Computed values

Co6H (P-3m1, No. 164) by DFT (r2SCAN) -> bulk modulus 203 GPa
Sr4TiTa3O12 (P4/mmm), (104) surface by DFT (r2SCAN) -> surface energy 1.3 J/m2
YNiZn11 (C2/m, No. 12) by DFT (r2SCAN) -> reflectance (450 nm) 61 %, reflectance (550 nm) 57 %, reflectance (633 nm) 59 %, reflectance (650 nm) 59 %
InSb3STeSe4 (Cm) by optB88-vdW (remark: doubtful: it includes the strain energy of another functional's geometry) -> formation energy -0.3 eV/atom
Na5LiTePo2 (Imm2, No. 44) by DFT (PBEsol) -> electron effective mass 0.16 m_e
V5Ge3 (I4/mcm, No. 140), (101)-oriented surface, terminated by V over Ge by DFT (r2SCAN) -> work function 4.2 eV
indium monosulfide (InS) (Pnnm, No. 58), n-type conduction by PBEsol on HSE06 bands -> highest phonon energy 40 meV
SrSbS2F (P4/nmm, No. 129) by r²SCAN+rVV10 -> exfoliation energy 28.5 meV/Å², exfoliation energy 45 meV/atom, layer ionisation energy 5.10 eV, layer electron affinity 4.60 eV
La2Rh2AsPO2 (P4mm, No. 99) by DFT (r2SCAN) -> electrons per atom (filled shells, La 5d) 1.4, band centre from the Fermi level (filled shells, La 5d) -4.46 eV, electrons per atom (filled shells, La 4f) 0.2, band centre from the Fermi level (filled shells, La 4f) -3.62 eV, electrons per atom (filled shells, Rh 4d) 8.2, band centre from the Fermi level (filled shells, Rh 4d) -3.55 eV
pyrochlore lutetium stannate by a search for hops corrected in HSE06 (with a learned potential, which alone relaxed some or all structures) (remark: here with no correction for the supercell's size) -> migration barrier for interstitial Cu along the easiest path, by HSE06 1.712 eV
ferroelectric lithium niobate by DFT (r2SCAN) -> spontaneous polarisation 83.5 μC/cm², switching barrier upper bound 32.5 meV/atom, polar well depth upper bound 32.5 meV/atom, ideal switching field upper bound 9.1 MV/cm, non-polar reference's energy above the crystal 32.5 meV/atom [experiment: spontaneous polarisation 71 μC/cm² (lithium niobate type, maximum value)]
Si3As4 (P-43m, No. 215), (311)-oriented surface by DFT (r2SCAN) (remark: may be polar) -> surface energy 0.9 J/m2
PrBO3 (Pnma), at 300 K by DFT (r2SCAN) -> median free path (heat carriers) 19 nm, median speed (heat carriers) 3.0 km/s, median lifetime (heat carriers) 5.8 ps
FrNa2AsS4 (I-42m, No. 121), (100) in-plane biaxial strain of +0.75% by DFT (PBEsol) -> volume 29 Å³/atom
rhombohedral LaAlO3(10-14) deposited on SrTiO3(110) by r²SCAN+rVV10 with HSE06 band edges -> valence offset (film less substrate) -0.149 eV, conduction offset (film less substrate) 1.76 eV [experiment: the interface of SrTiO3 with LaAlO3: valence band offset 0.35 eV (SrTiO3's edge is the higher, LaAlO3 film grown by molecular beam epitaxy on SrTiO3, core-level photoemission)]
La2Ni4AuGe3 (P-4m2, No. 115) by DFT (r2SCAN) -> states at Fermi level with spin-orbit coupling 0.71 per eV per atom
Pd3Ni5 (Cmmm, No. 65) by SevenNet-l3i5 (machine-learned potential) -> volume 13 Å³/atom
CsGaS2-mC16 by r²SCAN+rVV10 -> nearest neighbours (Ga–S) 2.28 Å, nearest neighbours (Cs–S) 3.62 Å
strontium sulfoapatite (Sr10(PO4)6S) by DFT (r2SCAN) -> formation energy -3.1 eV/atom
Co2PtB (Cmcm, No. 63) by DFT (r2SCAN) -> shear modulus 68 GPa, Young's modulus 186 GPa
Mg2Rh3Ge (Cmmm, No. 65) by DFT (r2SCAN) -> field gradient Vzz (Ge) -1.46 ×10²¹ V/m², field gradient's asymmetry (Ge) 0.08, quadrupole coupling size (Ge) 6.94 MHz, highest NQR line (Ge) 1.16 MHz
C8H5F (P21) by r²SCAN+rVV10 shifted to the HSE06 gap -> onset of direct absorption at 1 per μm 4.60 eV, calculated onset above band gap 0.18 eV, onset of direct absorption at 10 per μm 4.60 eV, direct absorption at 589 nm 0.00 per μm, efficiency of an ideal solar cell 0.5 μm thick by direct absorption 0.0 %
LaMnO4 (I41/amd, No. 141) by r²SCAN+U -> rms displacement along one axis at 298 K (La) 0.085 Å, rms displacement along one axis at 298 K (Mn) 0.082 Å, rms displacement along one axis at 298 K (O) 0.111 Å
TaNbSbO7F (Amm2, No. 38) by SCAN+rVV10 -> hole mass (harmonic mean over directions) 2.164 m_e